Simulation summary

crystal & symmetry & system & method & result \\
\hline
Pd3Bi2S2 & I213 & - & r2SCAN meta-GGA & D(E$_F$) with spin-orbit interaction 0.25 per eV per atom \\
Nb3W3Mo2 & Cmm2 & - & MACE-MPA-0 (machine-learned potential) & V/N 16.7 Å3/atom \\
In5P4Sb & Cm & neutral In vacancy (site 5 of 5), 30-atom cell & r2SCAN meta-GGA & average displacement of first-nearest-neighbor atoms away from the defect site -0.157 angstrom; maximum atomic displacement in the host lattice 0.176 angstrom \\
K2Sb2Se3S & P1 & - & r2SCAN+rVV10 & V/N 31.4 Å3/atom \\
Co2VSn & Fm-3m & - & r2SCAN meta-GGA & distance to the convex hull 0.0 meV/atom; cohesive energy 4.43 eV atom⁻¹; ρ 8.95 g/cm³; formation energy with SOC -0.079 eV atom⁻¹ \\
MgTaRu$_2$ & P4/mmm, no. 123 & - & r2SCAN meta-GGA & imaginary part of the dielectric constant due to interband transitions at 3 eV 20; imaginary part of the dielectric constant due to interband transitions at 5 eV 15 \\
Mn4GaGe3 & R3 & - & r2SCAN meta-GGA & principal component of the electric field gradient at the gallium site -5.39 ×10²¹ V/m²; gallium electric field gradient (EFG) asymmetry parameter 0.21; magnitude of C$_Q$(Ga) 22.3 MHz; highest ν$_{NQR}$(Ga) 11.2 MHz; principal component of the electric field gradient at the germanium site -8.30 ×10²¹ V/m²; germanium electric field gradient (EFG) asymmetry parameter 0.11 \\
MnHfSnO$_6$ & P4$_2$nm, no. 102 & - & r2SCAN + SOC & orbital moment per Mn atom (M ∥ a) -0.023 μ_B \\